Formula	Symmetry	Case	Functional	Remark	Result	experiment
Al2Si2O7	P-1	-	hybrid DFT (HSE06)	-	calculated minimum direct band gap 7.74 eV	-
RbCuPdF5	Pnma	-	DFT (r2SCAN)	-	calculated minimum direct band gap 0.72 eV	-
Ru2Ge3	P-4c2	single point on the r2SCAN geometry	DD-RSH-CAM with spin-orbit coupling	-	calculated minimum direct band gap 0.54 eV	band gap 0.34 eV (tetragonal (high-temperature), high-temperature phase, from resistivity, resistivity vs temperature)
Dy3CuSnSe7	P63	-	hybrid DFT (HSE06)	4f levels left out	calculated minimum direct band gap 1.91 eV; calculated SOC-corrected band gap 1.84 eV; calculated minimum vertical band gap in the presence of SOC 1.84 eV	-
HgZnS2	Pmn21	-	hybrid DFT (HSE06)	-	calculated minimum direct band gap 1.49 eV; calculated SOC-corrected band gap 1.49 eV; calculated minimum vertical band gap in the presence of SOC 1.49 eV	-
GaSnIrS2	Cm	-	hybrid DFT (HSE06)	-	calculated minimum direct band gap 1.39 eV	-
AlVW2O10	P-4	-	DFT (r2SCAN)	-	calculated minimum direct band gap 2.47 eV	-
NaMnInF6	P42nm	-	hybrid DFT (HSE06)	-	calculated minimum direct band gap 4.22 eV	-
CsScGeSe3	P21/m	-	hybrid DFT (HSE06)	-	calculated minimum direct band gap 1.58 eV; calculated SOC-corrected band gap 1.51 eV	-
Li2VF6	P42/mnm	-	hybrid DFT (HSE06)	-	calculated minimum direct band gap 3.49 eV; crystal density 3.12 g/cc	-
Li3Sc3TiS8	R-3m	-	DFT (r2SCAN)	-	calculated minimum direct band gap 1.21 eV	-
K3TlTe4	Immm	-	hybrid DFT (HSE06)	-	calculated minimum direct band gap 0.66 eV; calculated SOC-corrected band gap 0.23 eV; calculated minimum vertical band gap in the presence of SOC 0.48 eV	-